## Ca₆GaSi₂ in Immm
DFT (r2SCAN) results
net magnetization: 0.17 μ_B/atom

## RbNaNpO₄ in I4mm
DFT (r2SCAN) results
net magnetization: 0.00 μ_B/atom

## Y₃Ni₂MnAl₃ in P6̄2m
DFT (LDA) results
net magnetization: 0.30 μ_B/atom

## NaEuBO3 in C2/m
DFT (r2SCAN) results
net magnetization: 1.17 μ_B/atom

## CsAg₂IrCl₈ in P1̄
r2SCAN+rVV10 results
net magnetization: 0.17 μ_B/atom

## Ta2Co3NiSi4 in P-4m2, on the lattice of Hf2Co3NiSi4
hybrid DFT (HSE06) results
net magnetization: 0.37 μ_B/atom

## BaLaFe₂O₅ in P4/mmm
DFT-PBEsol results
net magnetization: 0.79 μ_B/atom

## MnFe₂CrO₆ in P1
r2SCAN+U results
net magnetization: 0.30 μ_B/atom

## V₄FeIr₅ in P4/mmm
TPSS results
net magnetization: 0.27 μ_B/atom

## Rb₂KVI₆ in R3̄
r2SCAN+U+rVV10 results
net magnetization: 0.20 μ_B/atom

## Er2Cu(SO4)2(SeO3)2 in P-1
r2SCAN+U results
remark: 4f moments left out; the magnetic order is undecided
net magnetization: 0.05 μ_B/atom

## Sr₂Ni₁₅Zn₂ in R3̄m
DFT (r2SCAN) results
net magnetization: 0.37 μ_B/atom

## WRuCoNi in Pmmm, +1% biaxial strain in the (001) plane
WC results
net magnetization: 0.17 μ_B/atom

## PF3 in R3m
HSE06+D3 results
net magnetization: 0.00 μ_B/atom

## CrRhF6 in P-31c
DFT (r2SCAN) results
net magnetization: 0.38 μ_B/atom

## CaBi2Se4 in P2/m
hybrid DFT (HSE06) results
net magnetization: 0.00 μ_B/atom

## CrRh3Ga2 in P-3m1
DFT (r2SCAN) results
net magnetization: 0.00 μ_B/atom

## ScTiNi in Pnma
DFT (r2SCAN) results
net magnetization: 0.00 μ_B/atom

## YCu3Sc2S6 in P31m
DFT (r2SCAN) results
net magnetization: 0.00 μ_B/atom

## Hg₃Cd₂Be₅Te₁₀ in Pna2₁
r2SCAN+rVV10 results
net magnetization: 0.00 μ_B/atom

## Na₂₀CoMo₉O₄₀ in I4̄
r2SCAN+U results
remark: the magnetic order is undecided
net magnetization: 0.01 μ_B/atom

## GdYBi₁₆As₆Te₁₈ in P1
r2SCAN+rVV10 results
remark: the magnetic order is undecided
net magnetization: 0.17 μ_B/atom

## Ba2Fe3HP6O22 in P-1
r2SCAN+U results
net magnetization: 0.00 μ_B/atom

## Ca₃TaO₆ in R3̄
DFT (r2SCAN) results
net magnetization: 0.10 μ_B/atom